DFT results

Crystal; Symmetry; Functional; Field gradient Vzz (Tl) [×10²¹ V/m²]; Field gradient's asymmetry (Tl); Field gradient Vzz (C) [×10²¹ V/m²]; Field gradient's asymmetry (C)
TlCe(CO3)2; C2/c; r2SCAN+U; -4.46; 0.65; 2.89; 0.20